{"compound": "tetragonal Mg(H₂PO₂)₂·6H₂O", "space_group": "P4₂/nmc, #137", "method": "r2SCAN+rVV10", "unit cell volume [Å³]": 527.8, "number of formula units Z": 2, "volume per atom [Å³]": 9.100}
{"compound": "Sm2Co5Ga2", "space_group": "R-3m", "method": "r²SCAN", "unit-cell volume (hexagonal axes, Z = 6) [Å³]": 830.0}
{"compound": "orthorhombic DyAuAl", "space_group": "Pnma, #62", "method": "r²SCAN", "unit-cell volume [Å³]": 246.8, "number of atoms in the cell": 12, "volume per atom [Å³]": 20.57}
{"compound": "MgTi4GeN4", "space_group": "P63/mmc", "method": "r²SCAN", "unit cell volume (20 atoms) [Å³]": 217.0}
{"compound": "MoNb2Ru3", "space_group": "P4/mmm", "method": "HSE", "volume of the unit cell [Å³]": 90.96, "number of atoms in the cell": 6}
{"compound": "rhombohedral ScZrP₂", "space_group": "R3̄m, #166", "method": "PET-MAD-S 1.6 (machine-learned potential)", "volume of the unit cell (hexagonal axes, Z = 3) [Å³]": 224.3}
{"compound": "L12-ordered CuPt₃", "method": "MACE-MPA-0 (machine-learned potential)", "unit-cell volume [Å³]": 58.80, "number of atoms in the cell": 4, "volume per atom [Å³]": 14.70}
{"compound": "orthorhombic InGaTe₃", "space_group": "Cmc2₁, #36", "method": "r2SCAN+D3(BJ)", "cell volume V (Z = 4) [Å³]": 644.3}
{"compound": "monoclinic CdZn₂HgSe₃Te", "space_group": "Cm, #8", "method": "Stillinger-Weber (force field)", "cell volume [Å³]": 426.8, "number of formula units Z": 2, "volume per atom [Å³]": 26.68}
{"compound": "PbGeSb2TeSe4", "space_group": "Cm", "method": "GGA-PBE", "volume of the unit cell (Z = 2) [Å³]": 548.8}
{"compound": "Rb3GdCl6", "space_group": "P21/c", "method": "r2SCAN+rVV10", "unit cell volume [Å³]": 668.0, "number of atoms in the cell": 20}
{"compound": "monoclinic Ni₁₅FeSi₈O₃₂", "space_group": "C2/m, #12", "method": "HSE", "conventional cell volume (Z = 2) [Å³]": 1046}
{"compound": "half-Heusler TiPtGe", "space_group": "F-43m", "method": "r²SCAN", "volume of the conventional unit cell [Å³]": 210.4, "number of atoms in the cell": 12}
{"compound": "tetragonal YSn₃", "space_group": "P4/mmm, #123", "method": "MS1", "unit cell volume (4 atoms) [Å³]": 101.8}
{"compound": "tetragonal CrRu₅Ga₄", "space_group": "P4/mmm, #123", "method": "r²SCAN", "unit cell volume (10 atoms) [Å³]": 133.9}
{"compound": "monoclinic TlAlPAs", "space_group": "Cc, #9", "method": "r²SCAN", "conventional cell volume [Å³]": 398.7, "number of atoms in the cell": 16}